Calculated properties

Formula	Symmetry	Case	Method	Initial-state contribution to the binding energy shift [eV]
orthorhombic LaTiO3	Pnma	Ti 2p core level, reference: titanium, in space group 194	r2SCAN	1.12